{"formula": "LaAs2", "sg": "P21/c", "xc": "r2SCAN+rVV10", "phonon free energy at 50 K [meV per atom]": 25, "phonon free energy at 100 K [meV per atom]": 20, "phonon free energy at 200 K [meV per atom]": -2, "phonon free energy at 298 K [meV per atom]": -36, "phonon free energy at 600 K [meV per atom]": -183, "phonon free energy at 1000 K [meV per atom]": -438}
{"formula": "BaPbGeS4", "sg": "P21/m", "xc": "r2SCAN+rVV10", "density-of-states mass of conduction electrons [mₑ]": 0.77, "electron effective density of states (Nc) at 300 K [per cm³]": 1.7e+19, "splitting between the lowest and second-lowest conduction bands [eV]": 0.24, "effective mass (holes) [mₑ]": 1.7, "density-of-states mass m_d* for holes [mₑ]": 3.5, "valence band effective density of states N_v at 300 K [per cm³]": 1.6e+20}
{"formula": "BeCo2 (111) surface", "sg": "I4/mcm", "xc": "DFT-r2SCAN", "work function [eV]": 4.45}
{"formula": "BaHI (001) [P4/nmm]/AgInO2 (01-12) [R-3m] heterojunction", "xc": "r2SCAN+rVV10 with HSE06 band edges", "VBM of the film relative to the substrate [eV]": -0.175, "CBM of the film relative to the substrate [eV]": 1.70}